Calculated properties

tetragonal Hf$_{2}$Ni$_{2}$Pd$_{2}$InAl (space group P$\bar{4}$m2, tetragonal) | DFT-r2SCAN | Hf–Ni nearest-neighbor distance: 2.68 Å | Hf–Pd nearest-neighbor distance: 2.68 Å | Pd–Al nearest-neighbor distance: 2.68 Å | Ni–In nearest-neighbor distance: 2.79 Å